DFT results

Within r²SCAN, InHgNa2 (space group F-43m, No. 216) is found to have a conventional cell volume of 380.5 Å³ and a number of atoms in the cell of 16.
Within r2SCAN+U, V3ZnMgPb2KO12 (space group Cc, No. 9) is found to have a unit cell volume (80 atoms) of 1110 Å³.
Within r2SCAN+rVV10, Pb2Sn2ZnNi2 (space group Cm, No. 8) is found to have a volume of the conventional unit cell (Z = 2) of 285.4 Å³.
Within r²SCAN, Ag2RhBa5O (space group Cmc2_1, No. 36) is found to have a volume of the unit cell of 1301 Å³ and a number of formula units Z of 4.
Within MACE-MPA-0 (machine-learned potential), BaNiSi (space group P4/nmm) is found to have a unit cell volume of 168.5 Å³ and a number of atoms in the cell of 6.
Ga5InRh4Ru2 (space group I4/mmm, No. 139) was studied in PET-OMat-S (machine-learned potential), where its unit cell volume (24 atoms) equals 347.1 Å³.
Within HSE, KO2Cl (space group Cmcm, No. 63) is found to have a cell volume V of 298.7 Å³ and a number of atoms in the cell of 16.
Within PET-OMat-S (machine-learned potential), Sr2ErPt4Si3 (space group P-4m2) is found to have a volume of the unit cell of 202.8 Å³ and a number of atoms in the cell of 10.
Within PET-MAD-S 1.6 (machine-learned potential), AgK2Fr3SbP (space group R3m, No. 160) is found to have a cell volume V (hexagonal axes, 24 atoms) of 946.3 Å³.
CsCl-type plutonium monoselenide was studied in HSE, where its conventional cell volume (2 atoms) equals 47.26 Å³.
Within r2SCANh, CuTi2O2(PO4)2 (space group P21/c) is found to have a conventional cell volume of 349.5 Å³ and a number of formula units Z of 2.
Within r2SCAN+rVV10, As4S4 (space group I-42m) is found to have a unit-cell volume (16 atoms) of 418.9 Å³.
Within HSE, AgPdN2 (space group P6_3/mmc, No. 194) is found to have a unit cell volume (8 atoms) of 99.48 Å³ and a volume per atom of 12.43 Å³.
Within r2SCAN+U, V7O12 (space group P-1, No. 2) is found to have a cell volume (Z = 1) of 191.1 Å³ and a volume per atom of 10.06 Å³.
Within GGA-PBEsol, beta1-trinickel silicide is found to have a unit-cell volume of 41.44 Å³ and a number of atoms in the cell of 4.
Within GGA-PBEsol, SrPdO3 (space group P63/mmc) is found to have a cell volume V (10 atoms) of 133.2 Å³ and a volume per atom of 13.32 Å³.
Within PET-OMAD-S (machine-learned potential), In2AlGa3P6 (space group Cm) is found to have a unit cell volume (Z = 2) of 525.8 Å³ and a volume per atom of 21.91 Å³.
W2TaSe4Te2 (space group P3m1, No. 156) was studied in rVV10, where its volume of the unit cell (Z = 1) equals 215.1 Å³.
Within PET-MAD-S 1.6 (machine-learned potential), NbTiCGe (space group R3m, No. 160) is found to have a cell volume (hexagonal axes) of 166.4 Å³ and a number of formula units Z of 3.
Within r2SCAN+rVV10, ZrAs (space group Fm-3m) is found to have a cell volume (8 atoms) of 161.7 Å³.
Within PET-OMat-S (machine-learned potential), Cd3Sn2S3Se2 (space group R3m, No. 160) is found to have a conventional cell volume (hexagonal axes, Z = 3) of 923.6 Å³ and a volume per atom of 30.79 Å³.
ZnAg2Li (space group Fm-3m, No. 225) was studied in r²SCAN, where its cell volume V equals 245.3 Å³ and its number of atoms in the cell equals 16.
molybdenum iron boride (Mo2FeB2) (space group P4/mbm, No. 127) was studied in r2SCAN+rVV10, where its volume of the conventional unit cell (10 atoms) equals 104.2 Å³.
Within r²SCAN, Mn3Ru (space group Pm-3m) (remark: doubtful: a missing or small moment may come from starting with too little spin, or none) is found to have a conventional cell volume (4 atoms) of 45.24 Å³.